Simulation summary

Q: What does MACE-MPA-0 (machine-learned potential) give for 2H-gold?
A: The volume of the conventional unit cell is 36.19 Å³ and the number of atoms in the cell is 2.